According to DFT (PBEsol), GaAl2P3 (space group #157) has a unit cell volume of 244.2 Å³ and a number of formula units Z of 2.
According to r2SCAN+D3(BJ), Hf2Sn2S5Se3 (space group Pm) has a unit cell volume of 289.2 Å³ and a number of formula units Z of 1.
At the r2SCAN meta-GGA level, Cu2ZnSnS4 (space group I-42m) shows a unit cell volume of 317.0 Å³ and a number of atoms in the cell of 16.
At the r2SCAN meta-GGA level, Ba4Ga4SnSe12 (space group #114) shows a unit-cell volume of 1242 Å³ and a number of formula units Z of 2.
According to r2SCAN meta-GGA, CsAgCl2 (space group #33) has a volume of the conventional unit cell of 531.8 Å³ and a number of atoms in the cell of 16.
According to WC, β′-ZnAg has a volume of the unit cell (2 atoms) of 30.31 Å³.
At the HSE06 hybrid DFT level, RbAg2NbO4 (space group #121) shows a volume of the conventional unit cell (Z = 2) of 279.2 Å³.
At the r2SCAN meta-GGA level, wolframite-type GaNbO4 shows a volume of the unit cell (12 atoms) of 127.2 Å³.
At the r2SCAN+U level, SnVO4 (space group I41md) shows a unit cell volume (Z = 4) of 263.0 Å³.
According to PET-OMat-S (machine-learned potential), Sc6FeSe2 (space group #189) has a volume of the conventional unit cell (Z = 1) of 177.8 Å³ and a volume per atom of 19.76 Å³.
At the DFT (PBEsol) level, Fe2CoNi (space group #123) shows a conventional cell volume (4 atoms) of 43.14 Å³.
According to r2SCAN meta-GGA, La3Al2O7 (space group #139) has a volume of the conventional unit cell of 287.5 Å³ and a number of formula units Z of 2.